Calculated properties

1. Ti5Co2 (C2/c): DFT (PBEsol) cell volume 413.3 Å³, number of formula units Z 4
2. FeSc2Si2 (Immm, orthorhombic): MACE-MPA-0 (machine-learned potential) cell volume 159.5 Å³, number of formula units Z 2
3. Ag2V2TiS6 (C2/m, monoclinic): DFT (r2SCAN) cell volume 430.8 Å³, number of formula units Z 2
4. W2Ru6SiGe3 (I4mm, tetragonal): MACE-MPA-0 (machine-learned potential) cell volume 334.2 Å³, number of formula units Z 2